[r²SCAN+U] K3FeO3 (space group C2/m): volume of the conventional unit cell (Z = 4) = 500.4 Å³
[PBE] wurtzite mercuric sulfide: volume of the conventional unit cell = 108.0 Å³, number of atoms in the cell = 4
[GAM] CdPbAs2 (space group Ama2): volume of the conventional unit cell (32 atoms) = 1063 Å³
[PBEsol] YScInN3 (space group Cm): volume of the conventional unit cell (Z = 4) = 305.0 Å³, volume per atom = 12.71 Å³
[SevenNet-l3i5+D3(BJ) (machine-learned potential)] post-perovskite magnesium metagermanate: volume of the conventional unit cell (Z = 4) = 183.8 Å³
[r²SCAN+rVV10] Rb4NaCe3Te8 (space group R-3m): volume of the conventional unit cell (hexagonal axes, Z = 3) = 1851 Å³
[MACE-MPA-0 (machine-learned potential)] LiBiTi2O6 (space group P4/mmm): volume of the conventional unit cell (10 atoms) = 117.8 Å³, volume per atom = 11.78 Å³
[BEEF-vdW] Sc2MnNi (space group P4/mmm): volume of the conventional unit cell (4 atoms) = 66.29 Å³
[PBEsol] HfV6Sn6 (space group P6/mmm): volume of the conventional unit cell = 227.9 Å³, number of formula units Z = 1
[r2SCAN] Pb4PtSe2Te3 (space group I4mm): volume of the conventional unit cell (20 atoms) = 596.5 Å³, volume per atom = 29.83 Å³
[optB88-vdW] TiZrGe2Si2 (space group F222): volume of the conventional unit cell (24 atoms) = 404.7 Å³, volume per atom = 16.86 Å³
[HSE06] Mo4Cr (space group P-1): volume of the conventional unit cell = 73.15 Å³, number of formula units Z = 1, volume per atom = 14.63 Å³
[PBEsol] AlWMo2 (space group P2/m): volume of the conventional unit cell = 60.97 Å³, number of atoms in the cell = 4
[PBEsol] IrGe (space group F-43m): volume of the conventional unit cell = 163.3 Å³, number of formula units Z = 4, volume per atom = 20.41 Å³
[r2SCAN] Y2Mg3Ag9 (space group C222): volume of the conventional unit cell (28 atoms) = 546.6 Å³, volume per atom = 19.52 Å³
[r2SCAN] Ti2Si3 (space group P-4c2): volume of the conventional unit cell (Z = 4) = 334.3 Å³
[PBE+U] TiSnSi2O8 (space group P3m1): volume of the conventional unit cell (Z = 1) = 269.2 Å³
[r²SCAN+rVV10] Ba2AuCuP2 (space group P-6m2): volume of the conventional unit cell = 145.7 Å³, number of formula units Z = 1, volume per atom = 24.29 Å³
[r²SCAN+rVV10] Sn3S5 (space group P-1): volume of the conventional unit cell = 397.0 Å³, number of atoms in the cell = 16
[r2SCAN] TlBiO2 (space group I-4): volume of the conventional unit cell = 652.2 Å³, number of atoms in the cell = 32
[EAM (force field)] Al3Ni (space group Pm-3m): volume of the conventional unit cell (Z = 1) = 54.94 Å³
[r²SCAN+rVV10] Rb4CeY3Te8 (space group R-3m): volume of the conventional unit cell (hexagonal axes) = 1802 Å³, number of atoms in the cell = 48, volume per atom = 37.55 Å³
[MACE-MPA-0 (machine-learned potential)] sodium aurate (space group P-3m1): volume of the conventional unit cell = 54.33 Å³, number of formula units Z = 1
[r2SCAN] Ba3Ca2Ge2N6 (space group C2/c): volume of the conventional unit cell (52 atoms) = 945.4 Å³, volume per atom = 18.18 Å³
[PBEsol0] SrCuAs (space group P4/nmm): volume of the conventional unit cell (Z = 2) = 128.6 Å³, volume per atom = 21.44 Å³
[r2SCAN] PbRhCl6 (space group R-3m): volume of the conventional unit cell (hexagonal axes) = 759.9 Å³, number of atoms in the cell = 24
[PBEsol] Ta8AlGaGe2 (space group P422): volume of the conventional unit cell = 198.5 Å³, number of atoms in the cell = 12
[PBEsol] W3MnB4 (space group Imm2): volume of the conventional unit cell (Z = 2) = 156.3 Å³, volume per atom = 9.770 Å³
[PBE+D3(BJ)] Ge4S4Se3Te (space group P3m1): volume of the conventional unit cell = 253.8 Å³, number of formula units Z = 1, volume per atom = 21.15 Å³
[r2SCAN] HfTiNb2C4 (space group Cmmm): volume of the conventional unit cell = 180.2 Å³, number of atoms in the cell = 16
[LDA] A15 Nb3In: volume of the conventional unit cell = 143.3 Å³, number of formula units Z = 2
[r2SCAN] Sc3Zr2TiCo6 (space group Cmmm) (remark: doubtful): volume of the conventional unit cell = 373.0 Å³, number of atoms in the cell = 24, volume per atom = 15.54 Å³